## Y2PdTe in #63
r2SCAN+rVV10 results
average Bader charge of Y: 1.66 e
average Bader charge of Pd: -1.85 e
average Bader charge of Te: -1.47 e

## CuV6O15 in #1
HSE06 results
maximum absolute site-projected moment within Cu spheres: 0.76 μB
maximum absolute site-projected moment within V spheres: 0.66 μB
maximum absolute site-projected moment within O spheres: 0.12 μB

## Sc6SnAs2S3 in C2/m
r2SCAN results
DOS at E_F with SOC: 0.37 per eV per atom

## B2 YIn
r2SCAN results
plasma frequency ω_p: 3.7 eV
root mean square electron velocity on the Fermi surface: 0.56 ×10⁶ m/s
logarithmic moment ω_ln of the Eliashberg function: 9.5 meV
Allen–Dynes root-mean-square phonon frequency ω_2: 12 meV
Eliashberg function moment 2∫ω α²F(ω) dω: 39 meV²
phonon energy at which the cumulative electron-phonon coupling λ(ω) reaches half its total: 9.8 meV

## MnO in #131
PBEsol results
remark: not the ground state
D(E) averaged from about 0.2 eV below to about 0.2 eV above E_F: 0.580 states/eV per atom
average v_F: 2.392 10⁵ m/s
electron spin polarization in an energy window around E_F: -32.15 %
largest atomic spin magnetic moment: 2.842 μB
observed: MnO (Fm-3m): ordered moment 4.58 μB (for Mn)

## C19H13BF2N2O2 in Cc
r2SCAN+rVV10 results
E_hull: 242 meV per atom
crystal binding energy relative to isolated atoms: 5.43 eV per atom
volumetric mass density: 1.54 g/cm3

## CsTlFeBr4 in #11
r2SCAN+U+rVV10 results
Fe spin moment magnitude (with SOC): 3.52 μB

## LaYCu3 in #63
r2SCAN results
average Bader charge of La: 1.41 e
average Bader charge of Y: 1.51 e
average Bader charge of Cu: -0.98 e

## LaBSe3 in #33
r2SCAN results
E_hull: 39 meV per atom
crystal binding energy relative to isolated atoms: 4.81 eV per atom
volumetric mass density: 5.28 g/cm3

## CsCl-type YRh
rVV10 results
lattice parameter a: 3.455 angstrom
observed: a = 3.41 Å (CsCl type, 298 K)

## La2Mn2O3Se2 in #139
r2SCAN results
Δa/a_0 in percent at a ΔV/V_0 of 1%: 0.18
per cent change in c-axis length for a unit-cell volume change of 1 per cent: 0.64

## SmAuSb2 in #129
r2SCAN+rVV10 results
PDOS(E_F) of samarium 5d orbitals per eV per atom of Sm: 0.26
PDOS(E_F) of gold 5d orbitals per eV per atom of Au: 0.073
PDOS(E_F) of antimony 5s orbitals per eV per atom of Sb: 0.029
PDOS(E_F) of antimony 5p orbitals per eV per atom of Sb: 0.36

## Nb2Cr3Ga in #166
r2SCAN results
elastic modulus c11: 352 GPa
elastic modulus c12: 194 GPa
elastic modulus c13: 126 GPa
elastic modulus c33: 392 GPa
elastic modulus c44: 98.8 GPa
elastic modulus c14: 7.6 GPa

## adamite-type Co2(PO4)(OH)
r2SCAN+U and HSE06 results
total (electronic + ionic) dielectric constant: 6.4

## ScRuAl in Pnma
r2SCAN results
average interband ε₂ between 800 and 2500 nm: 37

## a-SiO2-La2O3-MgO-K2O (molar ratio 82:6:8.7:3.3)
r2SCAN+rVV10 results
remark: a learned potential made the glass
average Z*(K): 1.21 e
average Z*(La): 3.78 e
average Z*(Mg): 2.01 e
average Z*(O): -1.72 e
average Z*(Si): 3.21 e

## RbHSO4 in #14
r2SCAN results
remark: without LO-TO splitting
highest Γ-point phonon frequency: 2989 cm^-1

## ludlockite PbFe4As10O22
r2SCAN+U+rVV10 results
AFM ordering temperature (T_N): 15 K
molecular-field ordering temperature: 80 K
Curie-Weiss temperature θ_CW: -78 K
bandwidth of spin-wave excitations: 10 meV
spin-wave velocity v_sw (maximum): 1.8 km/s

## a-O66.67Zr33.33, oxygen self-interstitial (O_i), mean across sites
HSE06 results
remark: this method failed its lab check; a learned potential made the glass
E(+/0) - E_VBM: 1.28 eV
E_CBM - E(+/0): 3.93 eV
E(0/−) - E_VBM: 2.41 eV
E_CBM - E(0/−): 2.80 eV
E(−/2−) - E_VBM: 1.43 eV
E_CBM - E(−/2−): 3.78 eV

## LaMg5Rh2 in Immm
r2SCAN results
remark: metallic, and in good metals electrons carry most of the heat
ratio of bulk modulus to shear modulus: 2.32
speed of sound (longitudinal): 4.58 km/s
transverse speed of sound: 2.40 km/s
average speed of sound: 2.68 km/s
Debye temperature (Θ_D): 288 K
lower limit of lattice thermal conductivity: 0.68 W/(m K)

## La3AuZn2 in #123
HSE06 results
computed band gap: 0.00 eV

## CsBrF6 in #166, (11-20) plane strained biaxially by +2.25%
r2SCAN results
energy relative to the unstrained structure: 1.244 meV per atom
mean in-plane stress (negative in compression): 0.440 GPa

## CaAuAs in #194
r2SCAN results
pressure derivative of the highest mode frequency: 5.7 cm-1/GPa
γ_i of the highest-frequency mode: 1.55
lowest mode Grüneisen parameter γ_i, excluding modes below 50 cm-1: 0.8
bulk modulus of elasticity: 62 GPa

## Pt4Ge in #65
r2SCAN results
formation energy per atom: -0.24 eV per atom